Calculated properties

r²SCAN+U run on Fe₂Co₂CaBaO₇ (space group #1) finished: net magnetic moment = 0.00 μB per atom
r2SCAN run on Cu₂YGdO₂S₂ (space group #99) finished: net magnetic moment = 0.00 μB per atom